| Crystal | Symmetry | Theory | Remark | Result |
|---|---|---|---|---|
| thallium vanadium sulfide | #217 | BEEF-vdW | - | conventional cell volume 471.2 Å³; number of formula units Z 2 |
| HgPb2SSe2 | #156 | N12 | - | cell volume V (Z = 1) 205.6 Å³ |
| Li2O | P42/mnm | r2SCAN+D4 | - | cell volume V 55.56 Å³; number of atoms in the cell 6; volume per atom 9.259 Å³ |
| BaLiAs | #187 | r²SCAN | - | unit cell volume (3 atoms) 81.26 Å³ |
| Sn2BiKO6 | #123 | PBEsol | doubtful | unit cell volume (10 atoms) 132.4 Å³ |
| potassium tellurate | #139 | r²SCAN | - | conventional cell volume 207.9 Å³; number of formula units Z 2 |
| Al7O9N | C2/m | r²SCAN | - | volume of the unit cell (68 atoms) 669.1 Å³ |
| Au2Tm | #139 | vdW-DF-cx | - | unit cell volume (Z = 2) 117.7 Å³ |
| MnNiLi3O5 | #5 | r2SCAN+U | - | volume of the unit cell (Z = 4) 332.0 Å³; volume per atom 8.300 Å³ |
| Cd4Te3Se | #215 | bond-order (force field) | - | unit-cell volume 258.5 Å³; number of atoms in the cell 8 |
| MgGa2O4 | R3m | PBEsol | - | unit-cell volume (hexagonal axes) 433.2 Å³; number of atoms in the cell 42 |
| BaScV2O8 | P-3m1 | r²SCAN | - | unit cell volume (Z = 1) 198.4 Å³; volume per atom 16.53 Å³ |